- GdRu2SiC (space group Cmcm): r²SCAN Drude plasma frequency 3.10 eV, rms band velocity at the Fermi level 3.54 ×10⁵ m/s, electrical resistivity times electron MFP 19.4 ×10⁻¹⁶ Ω m², minimum plasma frequency 2.51 eV, max. plasma freq. 3.65 eV, ρ0λ along the best axis 14.1 ×10⁻¹⁶ Ω m²
- Au₈In₂Ge (space group Immm): r²SCAN Au 5d PDOS at EF (states/eV/Au atom) 0.10, In 5s PDOS at EF (states/eV/In atom) 0.13, In 5p PDOS at EF (states/eV/In atom) 0.36, Ge 4s PDOS at EF (states/eV/Ge atom) 0.095, Ge 4p PDOS at EF (states/eV/Ge atom) 0.59
- Cs3AcNb2O8 (space group P-3m1): r²SCAN hull distance 10 meV atom⁻¹, atomisation energy per atom 5.75 eV per atom, density 5.00 g/cm³, formation energy per atom including spin-orbit coupling -2.814 eV per atom
- Ti₂TeSe₆ (space group C2/m), absolute temperature 300 K: r2SCAN+rVV10 cutoff frequency for 50% of the phonon heat transport 29 cm-1, cutoff frequency for 90% of the phonon heat transport 83 cm-1
- Ti₃Cu₂ (space group I4/mmm): r²SCAN atomic volume 14.7 A^3/atom
- single-layer SnSe₂ on a Cu(100) electrode: r2SCAN+rVV10 with HSE06 band edges (remark: the sheet didn't stay whole; this method failed a lab check: a barrier's change between two contacts, against spectra) ΦBn 0.098 eV, ΦBp 1.337 eV
- MgCdSnS₃ (space group P3m1): PET-OMat-S (machine-learned potential) wavenumber of the lowest-lying optical phonon at the Brillouin zone centre (negative if imaginary) 59.50 cm-1
- HfV2O6 (space group P42/mnm), start: HSE06: DFT (HSE06) energy gap Eg of the HSE06 starting point for one-shot GW 2.32 eV
- Y₂Hf₂O₅Se₂ (space group I4/mmm), Se vacancy (V_Se): DD-RSH-CAM (remark: further charges may be stable) ε(2+/+) − Ev 1.94 eV, Ec − ε(2+/+) 1.67 eV, ε(+/0) − Ev 2.57 eV, Ec − ε(+/0) 1.04 eV
- AgCuIn (space group P6̄m2), at 3 GPa: r²SCAN atomic volume 16.6 A^3/atom
- MgPtO₃ (space group Cmcm): LDA (remark: doubtful: it includes the strain energy of another functional's geometry) formation energy -1.86 eV per atom
- YScRuAg (space group P4mm): r²SCAN K0 95 GPa